1. Ca2Pt4GaSn3 [P-4m2, No. 115], neutral point defect V_{Ca}, 30-atom supercell, referenced to the pure elements: DFT-PBEsol formation enthalpy 3.26 eV
2. La2MgAu4Al3 [P-4m2]: DFT (r2SCAN) bulk modulus 93 GPa
3. Zn2ScIn3O8 [R-3m, No. 166]: hybrid DFT (HSE06) computed smallest valence-to-conduction band gap at the same k-point 3.519 eV
4. RbAgTe [P63/mmc], at 300 K: r²SCAN+rVV10 median free path of the heat carriers 23 nm, median heat-carrier speed 1.7 km/s, median τ of heat-carrying phonons 12 ps
5. hexagonal ZrPt3: DFT (r2SCAN) degree of current spin polarization (negative when minority-spin dominated) 0.00 %, lowest plasma frequency ωp along any direction 1.96 eV, largest principal value of the plasma frequency tensor 2.61 eV, ρ0λ 60.6 10⁻¹⁶ Ω m², (ρλ)_min (best transport axis) 39.7 10⁻¹⁶ Ω m², resistivity times electron mean free path along the axis where the product is largest 82.2 10⁻¹⁶ Ω m²
6. BaSr3Zn2 [P4mm]: DFT (r2SCAN) computed band gap 0.00 eV
7. Sc4MgPd3 [P4/mmm, No. 123]: DFT (r2SCAN) interband part of Im ε(ω) at a photon energy of 0.5 eV 65, interband part of Im ε(ω) at a photon energy of 0.75 eV 40, interband part of Im ε(ω) at a photon energy of 1 eV 23, interband part of Im ε(ω) at a photon energy of 1.25 eV 13, interband part of Im ε(ω) at a photon energy of 1.5 eV 8.6, interband part of Im ε(ω) at a photon energy of 2 eV 7.0
8. CoIr [R-3m, No. 166]: DFT (r2SCAN) ratio of absorption cross-section to particle volume for a small sphere suspended in water at wavelengths of 400 to 700 nm 10 μm²/μm³, ratio of absorption cross-section to particle volume for a small sphere suspended in water at wavelengths of 700 to 1350 nm 2.4 μm²/μm³
9. SrTiO3(110) with a Tb2O2Te(103) overlayer: r²SCAN+rVV10 interface separation energy 1.49 J/m², shortest interatomic distance across the interface 2.01 Å, potential step due to the interface dipole -0.0215 eV
10. CaNi3PdGa6 [Amm2, No. 38]: DFT (r2SCAN) avg. distance from Ni to its 8 NNs 2.502 Å
11. C5H6N2O4 [P-1], at 6 GPa: HSE06+D3 maximum distance from C to its first-shell neighbors 1.301 Å, volume change -19.23 %
12. Ca4Bi2Sb [I-42d]: r²SCAN+rVV10 N(EF) including spin-orbit coupling 0.43 per eV per atom
13. LiP [P21/c, No. 14]: DFT (r2SCAN) phonon free energy at 50 K 49 meV/atom, phonon free energy at 100 K 47 meV/atom, phonon free energy at 200 K 37 meV/atom, phonon free energy at 298 K 17 meV/atom, phonon free energy at 600 K -83 meV/atom, phonon free energy at 1000 K -273 meV/atom
14. In5Ga2As3P4 [R3m, No. 160]: DFT-PBEsol frequency of the lowest Γ-point optical mode (negative values denote imaginary frequencies) 28.16 1/cm, orientation-averaged phonon thermal conductivity at 300 K 16.19 W/(m·K), κph(300 K) perpendicular to the c axis 17.82 W/(m·K), average lattice thermal conductivity of the isotopically pure crystal at 300 K 16.27 W/(m·K)
15. hydrogen interstitial at the NiSi2(110)/Si(110) interface, 2D concentration of 1.59×10¹⁴ atoms per cm²: hybrid DFT (HSE06) (remark: another sort of site lies lower; an idealized interface; the same calculation in r2SCAN failed its lab check) electron barrier height 0.42 eV, p-type SBH 0.73 eV
16. TlBr(100) with a ZrTe3(001) overlayer: r²SCAN+rVV10 shortest interatomic distance across the interface 3.65 Å, potential step due to the interface dipole 0.0798 eV